Calculated properties

La2GeBrCl (P3m1) was studied in r²SCAN+rVV10 shifted to the HSE06 gap, where its ordinary-ray index of refraction at a wavelength of 589 nm equals 2.51 and its refractive index n in the crystallographic c direction at λ = 589 nm equals 3.58.
Within r²SCAN+U, VOF (Ama2) is found to have a mass density of 4.33 g/cc. Experimentally, VOF (rutile, P42/mnm) has a density of 4.46 g/cm³ (directly observed density).